Simulation summary

Crystal & Space group & System & Method & Remark & Result \\
\hline
tetragonal RbNaS & P4/nmm, tetragonal & P substituting for S (P_S), defect formation energy minimized over growth conditions & r2SCAN+rVV10 with HSE06 band edges & - & formation energy with Fermi level at valence band top (charge +2) 0.24 eV; formation energy with Fermi level at valence band top (charge +1) 0.28 eV; formation energy with Fermi level at valence band top (charge 0) 0.91 eV; formation energy with Fermi level at valence band top (charge -1) 2.94 eV \\
4H-SiC & - & missing Si atom (v_Si), Wyckoff site 2a, (x, y, z) = (0, 0, 0), atomic chemical potentials minimizing the defect formation energy & r2SCAN with HSE06 band edges & - & formation energy with Fermi level at valence band top (charge +2) 3.28 eV; formation energy with Fermi level at valence band top (charge +1) 4.70 eV; formation energy with Fermi level at valence band top (charge -1) 8.36 eV; formation energy with Fermi level at valence band top (charge -2) 10.88 eV; formation energy with Fermi level at valence band top (charge -3) 13.78 eV; formation energy with Fermi level at valence band top (charge -4) 17.02 eV \\
NbFeSb half-Heusler & - & Ge substituting for Sb (Ge_Sb), defect formation energy minimized over growth conditions & r2SCAN with HSE06 band edges & - & formation energy with Fermi level at valence band top (charge 0) 1.24 eV; formation energy with Fermi level at valence band top (charge -1) 1.24 eV \\
monoclinic GeNb₂Te₄ & P2₁/c, monoclinic & missing Ge atom (v_Ge), defect formation energy minimized over growth conditions & r2SCAN+rVV10 with HSE06 band edges & further charges may be stable & formation energy with Fermi level at valence band top (charge -1) 1.15 eV; formation energy with Fermi level at valence band top (charge -2) 1.41 eV \\
rhombohedral ordered MgBr₀.₅Cl₁.₅ & R3̄m, rhombohedral & missing Mg atom (v_Mg), Wyckoff site 3a, (x, y, z) = (0, 0, 0), atomic chemical potentials minimizing the defect formation energy & r2SCAN+rVV10 with HSE06 band edges & - & formation energy with Fermi level at valence band top (charge +2) 5.13 eV; formation energy with Fermi level at valence band top (charge +1) 4.78 eV; formation energy with Fermi level at valence band top (charge -1) 5.74 eV; formation energy with Fermi level at valence band top (charge -2) 8.30 eV \\
monoclinic AgZnPO₄ & P2₁/c, monoclinic & Zn self-interstitial (Znᵢ), defect formation energy minimized over growth conditions & r2SCAN with HSE06 band edges & further charges may be stable & formation energy with Fermi level at valence band top (charge 0) 3.40 eV \\
monoclinic BeSiAsP & Cc, monoclinic & missing Be atom (v_Be), defect formation energy minimized over growth conditions & r2SCAN with HSE06 band edges & further charges may be stable & formation energy with Fermi level at valence band top (charge +2) 2.42 eV; formation energy with Fermi level at valence band top (charge +1) 2.85 eV; formation energy with Fermi level at valence band top (charge 0) 2.94 eV; formation energy with Fermi level at valence band top (charge -1) 3.21 eV; formation energy with Fermi level at valence band top (charge -2) 3.96 eV \\
hexagonal Tb₃CuSnS₇ & P6₃, hexagonal & N substituting for S (N_S), Wyckoff position 2b at (1/3, 2/3, 0.81), growth conditions that minimize the defect formation energy & r2SCAN with HSE06 band edges & further charges may be stable & formation energy with Fermi level at valence band top (charge 0) 2.93 eV; formation energy with Fermi level at valence band top (charge -1) 3.72 eV \\